rhombohedral Ca2GdBiO6 (space group No. 146)
functional: r2SCAN meta-GGA
mean electron mass: 0.69 electron masses

monoclinic SrBi2F8 (space group No. 12)
functional: r2SCAN meta-GGA
mean electron mass: 1.30 electron masses

monoclinic C4H8ClF2NO2 (space group No. 14)
functional: r2SCAN+rVV10
mean electron mass: 5.20 electron masses

tetragonal Cu2CdSiS4 (space group No. 121)
functional: r2SCAN meta-GGA
mean electron mass: 0.23 electron masses

monoclinic K2HfBr6 (space group No. 12)
functional: GAM
remark: doubtful
mean electron mass: 1.94 electron masses

double perovskite La2CoFeO6 (space group No. 148)
functional: r2SCAN+U
mean electron mass: 1.30 electron masses

monoclinic BaSe2Te (space group No. 9)
functional: DFT (PBEsol)
remark: doubtful
mean electron mass: 0.40 electron masses

rhombohedral La2GeI2 (space group No. 166), 2D sheet, 3 layers
functional: r2SCAN+D3(BJ)
mean electron mass: 0.31 electron masses